Q: What does the Boltzmann equation for a metal (on r2SCAN's electron-phonon coupling, with PBEsol's spin-orbit correction) give for BaIrSi (barium iridium silicide) in P4/nmm?
A: The r2SCAN resistivity of a square wire of width 8 nm at 300 K, including any spin-orbit correction is 73.9 uOhm cm, the Drude relaxation time at 300 K (r2SCAN, with any spin-orbit correction) is 15.9 fs, the ratio of the largest to the smallest principal resistivity is 1.07 and the smallest principal value of the phonon-limited resistivity tensor at 300 K is 46.36 uOhm cm.